| crystal | symmetry | theory | remark | highest zone-center phonon frequency [cm⁻¹] |
|---|---|---|---|---|
| Li2CaCd2Te4 | C2/m | GGA-PBEsol | without LO-TO splitting | 255 |
| tetragonal W3Si4 | I4/mmm | r²SCAN | without LO-TO splitting | 443 |